formula & symmetry & system & method & result \\
\hline
Hf2Pd & Fd-3m & Hf 4f core level, reference: hafnium, in space group 194 & r2SCAN & EB referred to the Fermi level 14.55 eV; shift in binding energy 0.35 eV; initial-state BE shift 0.41 eV; final-state relaxation component of ΔBE -0.06 eV \\
BaAlGeF & #129 & germanium 3d5/2 core state & HSE06 & EB referred to the Fermi level 27.88 eV \\
Si3C & P-4m2 & C 1s core level, reference: graphite, in space group 194 & r2SCAN & EB referred to the Fermi level 283.59 eV; shift in binding energy -0.81 eV; initial-state BE shift 0.21 eV; final-state relaxation component of ΔBE -1.02 eV \\
Ca2Tl8Pb & P4/mmm & Ca 2p core level, reference: calcium, in space group 225 & r2SCAN & EB referred to the Fermi level 345.92 eV; shift in binding energy -0.28 eV; initial-state BE shift -0.24 eV; final-state relaxation component of ΔBE -0.04 eV \\
L10 FePd & - & palladium 3d core state, reference: palladium, in space group 225 & r2SCAN & EB referred to the Fermi level 336.40 eV; shift in binding energy 1.32 eV; initial-state BE shift 0.86 eV; final-state relaxation component of ΔBE 0.46 eV \\
monoclinic Cu2SnS3 & - & copper 2p core state, reference: copper, in space group 225 & r2SCAN & EB referred to the Fermi level 932.31 eV; shift in binding energy -0.39 eV; initial-state BE shift -0.92 eV; final-state relaxation component of ΔBE 0.53 eV \\
ScCu2Si2 & #139 & silicon 2p3/2 core state & HSE06 & EB referred to the Fermi level 99.02 eV \\